At the r²SCAN level, Ag2AcBS4 [I222] shows an electron effective mass mn* (density of states) of 0.59 m₀, a 300 K effective density of conduction-band states NC of 1.1e+19 per cm³, a spacing of the two lowest CBs of 1.54 eV, a mh of 0.49 m₀, a valence-band density-of-states effective mass of 0.49 m₀ and a VB effective density of states at room temperature of 8.7e+18 per cm³.
According to r2SCAN+rVV10, Pb2AgBr5 [C2/c] has an electron effective mass mn* (density of states) of 2.4 m₀, a 300 K effective density of conduction-band states NC of 9.3e+19 per cm³, a spacing of the two lowest CBs of 0.00 eV, a mh of 1.0 m₀, a valence-band density-of-states effective mass of 2.0 m₀ and a VB effective density of states at room temperature of 7.2e+19 per cm³.
According to r2SCAN+U, ZnMoF6 [P-31c] has an electron effective mass mn* (density of states) of 13 m₀, a 300 K effective density of conduction-band states NC of 1.1e+21 per cm³, a splitting between the lowest CB and the next like-spin CB of 0.00 eV, a mh of 15 m₀, a valence-band density-of-states effective mass of 15 m₀ and a VB effective density of states at room temperature of 1.4e+21 per cm³.
According to r2SCAN+rVV10, SnCaBaSb2 [Cmc21] has an electron effective mass mn* (density of states) of 0.60 m₀, a 300 K effective density of conduction-band states NC of 1.2e+19 per cm³, a spacing of the two lowest CBs of 0.34 eV, a mh of 0.35 m₀, a valence-band density-of-states effective mass of 0.90 m₀ and a VB effective density of states at room temperature of 2.1e+19 per cm³.